tetragonal Ca2MgZn3In4 (P-4m2); r2SCAN meta-GGA; unit cell volume 232.8 Å³; number of formula units Z 1; volume per atom 23.28 Å³
triclinic CsAu2F7 (P1); r2SCAN meta-GGA; unit cell volume (Z = 1) 191.6 Å³; volume per atom 19.16 Å³